First-principles data

compound & symmetry & functional & remark & result \\
\hline
AgRhTe$_{4}$ & No. 10 & r2SCAN & - & unit cell volume 162.7 Å³; number of atoms in the cell 6 \\
SnHgK$_{2}$Te$_{4}$ & No. 121 & HSEsol & - & unit-cell volume (16 atoms) 535.7 Å³ \\
Gd$_{2}$GeSi$_{3}$ & No. 62 & PBE+U & - & conventional cell volume 499.4 Å³; number of formula units Z 4; volume per atom 20.81 Å³ \\
Gd2O3 & R-3c & PBEsol & - & unit cell volume (hexagonal axes, 30 atoms) 448.7 Å³; volume per atom 14.96 Å³ \\
AlGa$_{3}$P$_{2}$As$_{2}$ & No. 8 & r2SCAN+D3(BJ) & - & cell volume 342.8 Å³; number of atoms in the cell 16 \\
AlFe$_{5}$Sb$_{2}$ & No. 139 & r2SCAN & - & unit cell volume (Z = 2) 264.2 Å³ \\
Zr$_{2}$Te$_{4}$SeS & No. 6 & HSE06+D3(BJ) & doubtful: the cells may differ in a second way, such as a distortion that only some of them made, so their differences needn't come from the stated change & unit cell volume (8 atoms) 198.5 Å³; volume per atom 24.81 Å³ \\
ordered Sn$_{0.25}$Si$_{0.75}$ & No. 160 & PBE & - & unit cell volume (hexagonal axes, 12 atoms) 289.6 Å³ \\